First-principles data

compound & symmetry & method & unit cell volume (8 atoms) [Å³] \\
\hline
LiNCO & Cm, no. 8 & MACE-MPA-0 (machine-learned potential) & 95.40 \\